DFT results

According to r2SCAN+rVV10, rhombohedral InSe(0001) with a H-phase Ti2AlN(0001) overlayer (remark: this method failed a lab check: work of separation) has a work of separation of 2.40 J/m².

According to DFT-HSE06, magnesium metavanadate (MgV2O6) (C2/m, no. 12) has a computed band gap of 4.06 eV.

According to r2SCAN+rVV10, C13H19NO2 (Cc, no. 9) has an electron mass (at 3° from a) of 1.8 m_e and an electron mass (at 3° from the normal to the ab plane) of 5.0 m_e.

At the DFT-r2SCAN level, MnPtZn2 intermetallic (Fm-3m, no. 225) shows a site moments (Mn) of 3.91 μB, a site moments (Pt) of 0.10 μB and a site moments (Zn) of -0.04 μB.

At the DFT-r2SCAN level, the (111) surface of V3Co (Pm-3n) (ending in half a plane of Co over 3 V) shows an outer atoms move out from slab middle (Co) of -0.34 Å.

At the DFT-r2SCAN level, yttrium tin carbide (Y10Sn4C3) (I4/mmm, no. 139) shows a states at Fermi level with spin-orbit coupling of 0.37 per eV per atom.

At the DFT-PBEsol level, HfTiCoIn intermetallic (P4mm, no. 99) shows a magnetic moment of 0.07 μB/atom.

According to DFT-r2SCAN, BaMg4Au intermetallic (Pmma, no. 51) has a states at the Fermi level of 0.63 per eV per atom.

According to DFT-r2SCAN, Y6PdP2Se3 (C2/m, no. 12) has a mean Bader charge (Y) of 1.77 e, a mean Bader charge (Pd) of -1.99 e, a mean Bader charge (P) of -2.04 e and a mean Bader charge (Se) of -1.52 e.

At the DFT-r2SCAN level, sodium lithium yttrium sulfide (NaLiY2S4) (Imma, no. 74) shows an electron density of states mass of 0.76 m_e, an effective density of conduction states at 300 K of 1.7e+19 per cm³, a distance to the next conduction band of 0.00 eV, a hole mass of 1.3 m_e, a hole density of states mass of 2.6 m_e and an effective density of valence states at 300 K of 1.1e+20 per cm³.

At the DFT-PBEsol level, RuRh4 intermetallic (I4/m, no. 87) shows a bulk modulus of 306 GPa.

According to DFT-r2SCAN, La2Cu2Ag intermetallic (Cmmm, no. 65) has a volume of 23.2 Å³/atom.